Calculated properties

Formula, Symmetry, Case, Functional, Remark, Surface energy [J/m2]
hexagonal close-packed technetium, -, "(101̄0) surface plane, Tc-terminated, with Tc beneath", r2SCAN meta-GGA, -, 2.74
Hg₃TeSe₂, Imm2, (010) surface plane, r2SCAN meta-GGA, -, 0.17
RuCo2Ni3Al6, P2/m, "(100) surface, 18.1 Å film", HSE06 hybrid DFT, doubtful: it includes the strain energy of another functional's geometry, 1.96
hexagonal Laves phase zirconium dialuminide, -, "(101̄0) surface plane, Zr₂Al-terminated, with 2 Al beneath", r2SCAN meta-GGA, -, 1.79
YNiSb, F-43m, "(100) surface, no spin", r2SCAN+rVV10, may be polar, 1.52
Y₂SSe₂, Immm, "(010) surface plane, film 8.4 angstroms in thickness", LDA (VWN), doubtful: it includes the strain energy of another functional's geometry, 0.56
HgBeSe₂, P4̄m2, (111) surface plane, r2SCAN+rVV10, -, 0.52
HfZrSb, Pnma, (210) surface plane, r2SCAN meta-GGA, -, 1.40
InSbS, C2/m, (100) surface plane, r2SCAN+rVV10, -, 0.16
Na₂Li₂Zn₁₅, R3̄m, (0001) surface plane, r2SCAN meta-GGA, -, 0.91
Hf, P6/mmm, "(0001) surface, ending in half a plane of Hf over 2 Hf", r2SCAN meta-GGA, -, 2.24
CuCdZnTe₃, C2/m, (601) surface plane, r2SCAN+rVV10, perhaps lowered by a distortion, 0.35
V₄Pd, Fmmm, "(100) surface plane, film 7.7 angstroms in thickness", HSEsol, doubtful: it includes the strain energy of another functional's geometry, 2.71
Zr₃Si, P4₂/n, (001) surface plane, r2SCAN meta-GGA, -, 1.84
LaIrO3, Pnma, (001) surface, r2SCAN meta-GGA, -, 1.57
Be₈PbSn₇As₁₂P₄, P1, (11̄1) surface plane, r2SCAN meta-GGA, -, 0.87
AgSn₄Se₅, I4/m, (310) surface plane, r2SCAN+rVV10, -, 0.40
InSn, I41/amd, "(110) surface, 5.1 Å film", DFT (PBEsol), -, 0.50
copper molybdate-III, P1̄, "(100) surface plane, film 4.6 angstroms in thickness", DFT (PBEsol), not the ground state, 2.23
CaPtGe2, Cmcm, "(010) surface, ending in CaGe2 over 2 Pt", r2SCAN meta-GGA, -, 0.90
La4InSb2, I-42d, (211) surface, r2SCAN+rVV10, -, 1.02
antiperovskite manganese copper nitride, -, "(111) surface plane, terminated by a half-occupied layer of N, with Mn₃Cu beneath", r2SCAN meta-GGA, -, 1.93
FeCr₂S₄ (iron chromium sulfide), C2/m, (201̄) surface plane, r2SCAN meta-GGA, -, 0.55
NbNiTe₅, Cmcm, "(010) surface plane, Te-terminated, with 4 Te beneath", r2SCAN+rVV10, -, 0.20